First-principles data

C4H6Cl10Si4 (space group P-1) by rVV10 -> directionally averaged hole effective mass (harmonic mean) 1.803 m_e
O (space group C2/m, no. 12), under 1.5 GPa pressure by r2SCAN (remark: doubtful) -> directionally averaged hole effective mass (harmonic mean) 1.597 m_e
Ca<sub>3</sub>AlGa<sub>2</sub>Si<sub>2</sub>NbO<sub>14</sub> (space group C2, no. 5) by MGGAC (remark: doubtful) -> directionally averaged hole effective mass (harmonic mean) 3.590 m_e
Zn2Hg2SSe2Te (space group Pmm2) by r2SCAN (remark: doubtful) -> directionally averaged hole effective mass (harmonic mean) 0.101 m_e
Bi2CN2O2 (space group P-3m1) by LDA -> directionally averaged hole effective mass (harmonic mean) 0.960 m_e
InB<sub>6</sub>Sb<sub>7</sub> (space group R3, no. 146) by revTPSS -> directionally averaged hole effective mass (harmonic mean) 0.190 m_e
Cd<sub>4</sub>BeSSe<sub>4</sub> (space group Imm2, no. 44) by r2SCAN -> directionally averaged hole effective mass (harmonic mean) 0.302 m_e
BaGaBi (space group P3m1) by mTASK -> directionally averaged hole effective mass (harmonic mean) 0.358 m_e
ordered Cs<sub>0.25</sub>Rb<sub>0.75</sub>MgP (space group I4mm, no. 107) by TPSS -> directionally averaged hole effective mass (harmonic mean) 0.769 m_e
YAgOSe (space group R-3m) by AM05 -> directionally averaged hole effective mass (harmonic mean) 0.886 m_e
Ba2CaB2O6 (space group R-3m) by PBEsol -> directionally averaged hole effective mass (harmonic mean) 1.500 m_e, G<sub>VRH</sub> 22.47 GPa, Young's modulus (Voigt–Reuss–Hill average) 62.11 GPa, elastic stiffness c11 176.8 GPa, elastic stiffness c12 111.8 GPa
Cd<sub>2</sub>PbSeTe<sub>2</sub> (space group P3m1, no. 156), under 0.5 GPa pressure by PBEsol -> directionally averaged hole effective mass (harmonic mean) 0.297 m_e